| Crystal | Space group | Functional | Conventional cell volume (hexagonal axes, Z = 3) [Å³] | Volume per atom [Å³] |
|---|---|---|---|---|
| NaRhSSe | R3m, no. 160 | WC | 231.1 | 19.26 |